Computed values

cubic HfAuIn intermetallic in F-43m, #216, H in an interstitial position; DFT-PBEsol (remark: may include the filling of a band); binding energy of a single interstitial H atom -0.84 eV
trigonal Bi2Mg4O9 (bismuth magnesium oxide) in P-3c1, #165, H in an interstitial position; DFT (r2SCAN) (remark: may include the filling of a band); binding energy of a single interstitial H atom 0.28 eV
hexagonal HfTaN2 (hafnium tantalum nitride) in P6_3/mmc, #194, H in an interstitial position; DFT (r2SCAN); binding energy of a single interstitial H atom -1.33 eV; ΔV on adding one H atom 3.8 Å3; change in total cell magnetisation on addition of one hydrogen atom 0.00 μB